Calculated properties

tetragonal ordered RuSn0.5Ge0.5 (P4/mmm) by r2SCAN => hull distance 92 meV per atom, cohesive energy 5.04 eV atom⁻¹, Fermi-level density of states 0.19 per eV per atom, γ_bare 0.90 mJ/(mol K²), ρ 10.83 g/cm³, formation energy with SOC -0.103 eV atom⁻¹